Simulation summary

Q: What does MS-B86bl give for LaAgZn2 [F-43m, no. 216]?
A: The unit cell volume is 335.8 Å³, the number of atoms in the cell is 16 and the volume per atom is 20.99 Å³.

Task: estimate the r²SCAN+D3(BJ)-ATM result for BaPt4Au [P-6m2].
Answer: cell volume 117.9 Å³ and number of atoms in the cell 6

Q: What does r²SCAN give for Hf2NiGa3 [Cm, no. 8]?
A: The unit cell volume (Z = 2) is 193.4 Å³.

Q: What does PBEsol give for Li5NBr2 [Immm, no. 71]?
A: The unit cell volume is 269.2 Å³ and the number of atoms in the cell is 16.

Task: estimate the r²SCAN+SOC result for BaCdAu2Zn [F222, no. 22].
Answer: unit cell volume 484.8 Å³ and number of formula units Z 4

Q: What does r²SCAN+rVV10 give for ZrNiAuAl [P-3m1, no. 164]?
A: The unit-cell volume is 130.8 Å³ and the number of formula units Z is 2.

Task: estimate the r²SCAN result for Li2Cd3GeTe4S2 [P1, no. 1].
Answer: conventional cell volume (Z = 1) 340.8 Å³

Q: What does r²SCAN+rVV10 give for Hf2SiPTe2 [P-4m2]?
A: The volume of the conventional unit cell (Z = 1) is 133.3 Å³ and the volume per atom is 22.21 Å³.